{"compound": "Ba2In2O5 (barium indate)", "space_group": "C2/m", "method": "r2SCAN shifted to the HSE06 gap", "direct absorption onset at α = 1 μm⁻¹ [eV]": 3.36, "calculated offset of the absorption onset above the band gap [eV]": 0.19, "direct absorption onset at α = 10 μm⁻¹ [eV]": 4.26, "absorption coefficient at 589 nm from direct transitions [per μm]": 0.00, "theoretical maximum power conversion efficiency of a 0.5 μm thick solar cell from direct absorption [%]": 1.8}
{"compound": "PuH2CP2O6", "space_group": "C2/m", "method": "r2SCAN shifted to the HSE06 gap", "direct absorption onset at α = 1 μm⁻¹ [eV]": 3.21, "calculated offset of the absorption onset above the band gap [eV]": 0.14, "direct absorption onset at α = 10 μm⁻¹ [eV]": 4.49, "absorption coefficient at 589 nm from direct transitions [per μm]": 0.00, "theoretical maximum power conversion efficiency of a 0.5 μm thick solar cell from direct absorption [%]": 2.8}
{"compound": "Fe(SCN)2 (iron(II) thiocyanate)", "space_group": "C2/m", "method": "r2SCAN+rVV10 shifted to the HSE06 gap", "direct absorption onset at α = 1 μm⁻¹ [eV]": 2.97, "calculated offset of the absorption onset above the band gap [eV]": 0.05, "direct absorption onset at α = 10 μm⁻¹ [eV]": 3.25, "absorption coefficient at 589 nm from direct transitions [per μm]": 0.00, "theoretical maximum power conversion efficiency of a 0.5 μm thick solar cell from direct absorption [%]": 4.4}
{"compound": "NaPaNp2O8", "space_group": "C2", "method": "r2SCAN shifted to the HSE06 gap", "direct absorption onset at α = 1 μm⁻¹ [eV]": 3.32, "calculated offset of the absorption onset above the band gap [eV]": 0.13, "direct absorption onset at α = 10 μm⁻¹ [eV]": 4.77, "absorption coefficient at 589 nm from direct transitions [per μm]": 0.00, "theoretical maximum power conversion efficiency of a 0.5 μm thick solar cell from direct absorption [%]": 1.8}
{"compound": "RbHS3", "space_group": "P2_1", "method": "r2SCAN+rVV10 shifted to the HSE06 gap", "direct absorption onset at α = 1 μm⁻¹ [eV]": 3.01, "calculated offset of the absorption onset above the band gap [eV]": 0.02, "direct absorption onset at α = 10 μm⁻¹ [eV]": 3.27, "absorption coefficient at 589 nm from direct transitions [per μm]": 0.00, "theoretical maximum power conversion efficiency of a 0.5 μm thick solar cell from direct absorption [%]": 4.3}
{"compound": "CuMg30NiO32", "space_group": "P4/mmm", "method": "r2SCAN+U shifted to the HSE06 gap", "direct absorption onset at α = 1 μm⁻¹ [eV]": 4.45, "calculated offset of the absorption onset above the band gap [eV]": 1.21, "direct absorption onset at α = 10 μm⁻¹ [eV]": 8.08, "absorption coefficient at 589 nm from direct transitions [per μm]": 0.00, "theoretical maximum power conversion efficiency of a 0.5 μm thick solar cell from direct absorption [%]": 0.1}
{"compound": "BaAlBrCl4", "space_group": "C2/m", "method": "r2SCAN+rVV10 shifted to the HSE06 gap", "direct absorption onset at α = 1 μm⁻¹ [eV]": 5.69, "calculated offset of the absorption onset above the band gap [eV]": 0.32, "direct absorption onset at α = 10 μm⁻¹ [eV]": 6.16, "absorption coefficient at 589 nm from direct transitions [per μm]": 0.00, "theoretical maximum power conversion efficiency of a 0.5 μm thick solar cell from direct absorption [%]": 0.0}
{"compound": "TlZnInCl4", "space_group": "P2_1/m", "method": "r2SCAN+rVV10 shifted to the HSE06 gap", "direct absorption onset at α = 1 μm⁻¹ [eV]": 4.10, "calculated offset of the absorption onset above the band gap [eV]": 0.20, "direct absorption onset at α = 10 μm⁻¹ [eV]": 4.48, "absorption coefficient at 589 nm from direct transitions [per μm]": 0.00, "theoretical maximum power conversion efficiency of a 0.5 μm thick solar cell from direct absorption [%]": 0.0}